Calculated properties

TaCu (P-6m2, #187) by vdW-DF → unit cell volume (Z = 1) 32.05 Å³
Al6N5As (Cm, #8) by r²SCAN → volume of the conventional unit cell 286.7 Å³, number of atoms in the cell 24
Na2LaYO4 (C2/m, #12) by SevenNet-l3i5 (machine-learned potential) → unit cell volume (16 atoms) 246.9 Å³, volume per atom 15.43 Å³
TaRuSi (Ima2, #46) by r²SCAN → unit-cell volume (36 atoms) 522.7 Å³, volume per atom 14.52 Å³
Li3Fe2Cr2O8 (C2/m, #12) by r2SCAN+U → unit cell volume 285.0 Å³, number of formula units Z 2
Sr2CoCuSn4 (Amm2) by r²SCAN → unit-cell volume 403.8 Å³, number of atoms in the cell 16, volume per atom 25.24 Å³
FeRh3Ir12 (P4/mmm, #123) by r²SCAN → unit cell volume (Z = 1) 224.0 Å³, volume per atom 14.00 Å³
orthorhombic BaI2 (Pnma) by RPBE (remark: it relaxed far from the starting structure) → conventional cell volume (12 atoms) 594.2 Å³, volume per atom 49.52 Å³
A15 V3Sn by HSE → unit cell volume (8 atoms) 118.4 Å³
Pb5HgSe4Te2 (P-6m2) by r²SCAN → unit cell volume (Z = 1) 446.7 Å³, volume per atom 37.23 Å³
O3-NaScO2 by GGA-PBEsol → cell volume V (hexagonal axes, Z = 3) 139.5 Å³
In5P2As3 (I-4m2) by GGA-PBEsol → cell volume V (20 atoms) 541.7 Å³
MgBeO2 (Pna21) by r²SCAN → conventional cell volume (Z = 4) 144.5 Å³
Ni3In2Bi5 (P2/m, #10) by r2SCAN+rVV10 → unit-cell volume (80 atoms) 2013 Å³
Kr (Fm-3m) by PBEsol+D3(BJ) → cell volume V 182.9 Å³, number of atoms in the cell 4, volume per atom 45.73 Å³
RuV5Te12 (C2/m) by r2SCAN+rVV10 → unit-cell volume (Z = 2) 932.0 Å³